DFT results

[DFT (r2SCAN)] ζ′-SnAu5: volume of the unit cell (hexagonal axes) = 331.1 Å³, number of atoms in the cell = 18
[DFT (r2SCAN)] Ga2ZnIr2Co2Fe (P4mm): unit cell volume = 100.9 Å³, number of atoms in the cell = 8
[DFT (r2SCAN)] NiPrB (P4/nmm): cell volume V = 106.2 Å³, number of formula units Z = 2
[TM] NiMoW2 (P4/mmm): cell volume V = 57.83 Å³, number of formula units Z = 1
[HSEsol] PbZn16Si16Sb31 (C2): unit cell volume = 3444 Å³, number of formula units Z = 2, volume per atom = 26.91 Å³
[DFT (r2SCAN)] Au2SbAsS4 (P1): unit cell volume = 211.0 Å³, number of formula units Z = 1
[DFT (r2SCAN)] Zr2Ni3Al5 (R3m): unit cell volume (hexagonal axes, 90 atoms) = 1318 Å³, volume per atom = 14.65 Å³
[rev-vdW-DF2] MoV2WSe8 (Cm): unit cell volume = 479.8 Å³, number of atoms in the cell = 24
[DFT (PBEsol)] Ir2Na2RbK3Br12 (Cm): volume of the conventional unit cell = 1288 Å³, number of atoms in the cell = 40
[rev-vdW-DF2] hexagonal Ge2Bi2Te5 (P-3m1): unit-cell volume = 281.2 Å³, number of atoms in the cell = 9
[DFT (PBEsol)] V3GeSi5 (I4mm): conventional cell volume = 230.6 Å³, number of formula units Z = 2
[r2SCAN+rVV10] Cs18Br19 (P2/m): unit cell volume = 2888 Å³, number of atoms in the cell = 74
[r2SCAN+rVV10] Sc2Co3Al (R-3m): cell volume (hexagonal axes) = 261.2 Å³, number of atoms in the cell = 18, volume per atom = 14.51 Å³
[r2SCAN+rVV10] Ni5Al3 (Pbam): unit-cell volume (Z = 2) = 180.2 Å³
[r2SCAN+rVV10] LaSiI (P-3m1): unit-cell volume = 182.9 Å³, number of atoms in the cell = 6, volume per atom = 30.48 Å³
[DFT (PBEsol)] Cd3MgS2Se2 (Amm2): volume of the unit cell = 414.5 Å³, number of atoms in the cell = 16
[MACE-MPA-0 (machine-learned potential)] Cu2Ga2S3Te (C2): cell volume = 340.8 Å³, number of formula units Z = 2
[r2SCAN+D3(BJ)] Zr3S2 (I4/mmm): volume of the conventional unit cell = 190.9 Å³, number of atoms in the cell = 10
[DFT (r2SCAN)] InCdIr (Pmmm): conventional cell volume = 63.69 Å³, number of atoms in the cell = 3
[DFT (PBEsol)] SnCuLiMgSe4 (I-4): unit cell volume (Z = 2) = 388.2 Å³, volume per atom = 24.26 Å³
[DFT (r2SCAN)] Y3FrF10 (Fm-3m): conventional cell volume = 1615 Å³, number of atoms in the cell = 112, volume per atom = 14.42 Å³
[DFT (r2SCAN)] AlGaBN3 (P21): cell volume (24 atoms) = 237.4 Å³, volume per atom = 9.890 Å³
[rev-vdW-DF2] Sr3AsP (Pmmn): volume of the conventional unit cell (Z = 2) = 324.4 Å³
[LAK] CaMg2BN3 (P63/mmc): cell volume (Z = 2) = 204.3 Å³
[DFT (r2SCAN)] ZrLi2K2Se4 (C2/m): conventional cell volume = 440.5 Å³, number of formula units Z = 2, volume per atom = 24.47 Å³
[DFT (PBEsol)] GaInLi2S4 (I-4): volume of the conventional unit cell = 336.5 Å³, number of formula units Z = 2
[DFT (PBEsol)] ScSe4 (P4/mcc): conventional cell volume (10 atoms) = 229.7 Å³
[r2SCAN+U] kosmochlor (CrNaSi2O6): unit cell volume = 420.4 Å³, number of formula units Z = 4
[r2SCAN+U] t-lithium iron(III) oxide (Pna21): unit cell volume (Z = 4) = 176.6 Å³
[DFT (r2SCAN)] Tm3Li4Sb2 (P-62m): volume of the conventional unit cell (Z = 1) = 232.8 Å³, volume per atom = 25.87 Å³
[DFT (r2SCAN)] Ru2BaO8 (C2/m): volume of the unit cell = 360.1 Å³, number of atoms in the cell = 22
[hybrid DFT (HSE06)] Cd3HgS2Se2 (R3m): volume of the conventional unit cell (hexagonal axes) = 656.7 Å³, number of formula units Z = 3